{"compound": "Be5Zr", "space_group": "P6/mmm", "method": "PET-OMAD-S (machine-learned potential)", "formation energy [eV/atom]": -0.25}
{"compound": "MnCo6Al5", "space_group": "Cmmm, #65", "method": "DFT (r2SCAN)", "bulk modulus [GPa]": 178}
{"compound": "SrCuO2", "space_group": "Cmcm", "system": "Sc substituting for Sr, 1 in 8", "method": "SevenNet-l3i5 (machine-learned potential)", "substitution energy [eV]": -1.00}
{"compound": "Rb3P6N11", "space_group": "P4132, #213", "system": "at a temperature of 600 K", "method": "DFT (r2SCAN)", "frequency below which heat is carried in 100 nm grains (50%) [cm-1]": 171, "frequency below which heat is carried in 100 nm grains (90%) [cm-1]": 764}
{"compound": "Mg2Ir2In", "space_group": "P4/mbm", "method": "DFT (r2SCAN)", "resistivity times mean free path along worst axis [×10⁻¹⁶ Ω m²]": 59.1}
{"compound": "Sc4SnGeN", "space_group": "Cmcm, #63", "method": "DFT (r2SCAN)", "elastic constant (C11) [GPa]": 191, "elastic constant (C12) [GPa]": 54.2, "elastic constant (C13) [GPa]": 44.2, "elastic constant (C22) [GPa]": 175, "elastic constant (C23) [GPa]": 55.3, "elastic constant (C33) [GPa]": 190}
{"compound": "Zr2N2Te", "space_group": "Immm, #71", "method": "PET-OMAD-S (machine-learned potential)", "lowest optical phonon at the zone centre (negative if imaginary) [cm⁻¹]": 32.29}
{"compound": "GdO(OH)", "space_group": "P21/m", "method": "DFT (r2SCAN)", "electrons per atom (filled shells, Gd 5d)": 1.2, "band centre from the valence band top (filled shells, Gd 5d) [eV]": -2.25, "electrons per atom (filled shells, Gd 4f)": 7.1, "band centre from the valence band top (filled shells, Gd 4f) [eV]": -2.06, "electrons per atom (filled shells, O 2p)": 4.9, "band centre from the valence band top (filled shells, O 2p) [eV]": -2.09}